Simulation summary

formula  space group  theory  result
K2Cr2HAsO10  P32  DFT-r2SCAN  unit-cell volume 745.0 Å³; number of atoms in the cell 48
ZrTiTa₂Mo₆  Amm2  EAM (force field)  unit cell volume (20 atoms) 333.7 Å³